First-principles data

* CuBe₃GaO₅ (R3m, no. 160): r2SCAN magnetic moment per formula unit 0.00 μB